Simulation summary

Mn2V2Se3S3 (Pm) by r2SCAN (remark: doubtful: the result may have an error that comes from the set-up or the analysis) => mean radius of the first coordination shell around the manganese site 2.597 Å